Calculated properties

We ran PET-OMat-S (machine-learned potential) on In₃Al₃N₄P₂ (Cm) and found that its bulk modulus is 108 GPa.
We ran PET-OMAD-S (machine-learned potential) on RuCoAl₂ (P4/mmm) and found that its volume is 12.3 Å³/atom.